Calculated properties

Q: What does v2-sregTM give for Zr₆SnPb (space group Pm-3)?
A: The D(E) averaged from about 0.2 eV below to about 0.2 eV above E_F is 1.426 states/eV per atom.

Q: What does HSE06 give for Zr2GeAs3 (space group P-4m2)?
A: The D(E) averaged from about 0.2 eV below to about 0.2 eV above E_F is 0.251 states/eV per atom, the elastic stiffness constant C11 is 218.9 GPa, the elastic stiffness constant C12 is 81.79 GPa, the elastic stiffness constant C13 is 57.71 GPa, the elastic stiffness constant C33 is 243.9 GPa and the elastic stiffness constant C44 is -37.88 GPa.

Q: What does r²SCAN give for PdNi₃Au₃In₃ (space group P3m1)?
A: The D(E) averaged from about 0.2 eV below to about 0.2 eV above E_F is 0.494 states/eV per atom.

Q: What does N12 give for Zr₃AlC (space group Pm-3m) (-0.5% (001) biaxial strain)?
A: The D(E) averaged from about 0.2 eV below to about 0.2 eV above E_F is 0.417 states/eV per atom, the E_strain is 1.149 meV per atom and the half-trace of the in-plane stress tensor (compression negative) is -1.758 GPa.